Simulation summary

C₅Si₄Sn (Cm, no. 8) by DFT-r2SCAN => unit cell volume 226.2 Å³, number of formula units Z 2
MgPdZn4 (F-43m) by DFT-r2SCAN => volume of the unit cell 347.8 Å³, number of formula units Z 4
Br₂INa (R3̄m, no. 166) by DFT-HSE06 => unit cell volume (hexagonal axes, Z = 3) 463.3 Å³
CrO₃Y (Pm3̄m, no. 221) by PET-OMat-S (machine-learned potential) (remark: not the ground state) => volume of the conventional unit cell (5 atoms) 57.00 Å³, volume per atom 11.40 Å³